| compound | space group | functional | result |
|---|---|---|---|
| rhombohedral VCo3Se6 | R-3, rhombohedral | SevenNet-0 (machine-learned potential) | unit cell volume (hexagonal axes) 533.8 Å³; number of atoms in the cell 30 |
| tetragonal MgPb4SSe4 | I4/m, tetragonal | SG4 | unit cell volume (20 atoms) 524.7 Å³ |
| Sb4SeS | P-3m1 | r2SCAN+rVV10 | unit cell volume 329.9 Å³; number of formula units Z 2; volume per atom 27.49 Å³ |
| orthorhombic BaCdO2 | Pnma, orthorhombic | r2SCAN meta-GGA | unit cell volume (16 atoms) 270.7 Å³; volume per atom 16.92 Å³ |
| tetragonal Ti2Co2Rh2ZnAl | P-4m2, tetragonal | r2SCAN meta-GGA | unit cell volume 105.4 Å³; number of formula units Z 1 |
| trigonal Ga2AlN2Sb | P3m1, trigonal | DFT-LDA | unit cell volume (6 atoms) 93.19 Å³ |
| orthorhombic Ba2Lu2S5 | Ima2, orthorhombic | r2SCAN meta-GGA | unit cell volume (Z = 4) 1060 Å³ |
| cubic Tl3VSe4 | I-43m, cubic | r2SCAN+rVV10 | unit cell volume 463.4 Å³; number of atoms in the cell 16 |
| monoclinic HgMg3Zn2S4Se2 | Cm, monoclinic | PET-OMAD-S (machine-learned potential) | unit cell volume (24 atoms) 548.8 Å³ |
| trigonal Hf8Al2C3N3 | P-3m1, trigonal | MACE-MPA-0 (machine-learned potential) | unit cell volume 224.4 Å³; number of atoms in the cell 16; volume per atom 14.02 Å³ |
| trigonal HfSn2C3 | P3m1, trigonal | MACE-MPA-0 (machine-learned potential) | unit cell volume 96.89 Å³; number of formula units Z 1 |
| tetragonal Zr4IrGa | I422, tetragonal | r2SCAN meta-GGA | unit cell volume 240.6 Å³; number of formula units Z 2 |